Calculated properties

When wurtzite-stannite Cu2CdGeS4 (Pmn21) is calculated with BLYP, the unit-cell volume is 348.6 Å³, the number of atoms in the cell is 16 and the volume per atom is 21.79 Å³.
When rock-salt TiC (Fm-3m) is calculated with r2SCAN, the unit-cell volume (Z = 4) is 81.33 Å³.
We ran MS-B86bl on PtGaGe (F-43m) and found that its cell volume is 210.7 Å³ and its number of atoms in the cell is 12.
When TaW2B6 (R-3m) is calculated with PBEsol, the cell volume (hexagonal axes) is 238.8 Å³ and the number of formula units Z is 3.
We ran PET-OMat-S+D3(BJ) (machine-learned potential) on SiP (P-3m1) and found that its cell volume V is 77.08 Å³ and its number of formula units Z is 2.
When tetragonal LiBC2N4 (I-42d) is calculated with r²SCAN+rVV10, the unit cell volume is 332.8 Å³ and the number of atoms in the cell is 32.
We ran HSE06 on orthorhombic GaVO4 (Cmcm) and found that its unit cell volume (Z = 4) is 276.5 Å³.
We ran r²SCAN+rVV10 on AcCuUS5 (C2/c) and found that its unit cell volume is 773.1 Å³ and its number of atoms in the cell is 32.